{"compound": "WTa4", "space_group": "C2/m", "method": "r2SCAN", "density [g/cm³]": 17.13, "mean distance to the nearest neighbour [Å]": 2.807, "lattice constant a [Å]": 13.49, "lattice constant b [Å]": 4.620, "lattice constant c [Å]": 2.852, "β of the conventional cell [°]": 98.08}
{"compound": "trigonal PmGaTeO6", "space_group": "P-31c", "method": "r2SCAN", "hole mass (in the ab plane) [m_e]": 7.0, "hole mass (along c) [m_e]": 4.6}
{"compound": "Au3In", "space_group": "Pmmn", "method": "r2SCAN", "remark": "without LO-TO splitting", "highest zone-center phonon frequency [cm⁻¹]": 153}
{"compound": "triclinic Nb2MoO8", "space_group": "P1", "method": "r2SCAN", "distance to the next valence band [eV]": 0.01}
{"compound": "orthorhombic Sn2O(CN2)", "space_group": "Pccn", "system": "V_Sn, at the chemical potentials of the host's decomposition phases", "method": "r2SCAN with HSE06 band edges", "formation energy with Fermi level at valence band top (charge 0) [eV]": 2.57, "formation energy with Fermi level at valence band top (charge -1) [eV]": 2.59, "formation energy with Fermi level at valence band top (charge -2) [eV]": 2.63}
{"compound": "BiSbP", "space_group": "P-1", "method": "r2SCAN+rVV10", "states at the Fermi level [per eV per atom]": 0.17}
{"compound": "tetragonal Fr4Mn3F10", "space_group": "I4/mmm", "method": "r2SCAN+U", "Neel temperature [K]": 37, "mean field temperature [K]": 64, "Curie Weiss temperature [K]": -69, "magnon bandwidth [meV]": 6.6, "fastest magnon speed [km/s]": 2.8}
{"compound": "tetragonal FePt3Mg2", "space_group": "P4/mmm", "method": "SOGGA", "computed band gap [eV]": 0.00}